First-principles data

formula & symmetry & method & result \\
\hline
thallium promethium magnesium bromide (TlPmMgBr6) & P-31c & r2SCAN+rVV10 & conventional cell volume 619.0 Å³; number of formula units Z 2 \\
bismuth telluride (BiTe) & Fm-3m & MS1 & volume of the unit cell 263.2 Å³; number of formula units Z 4 \\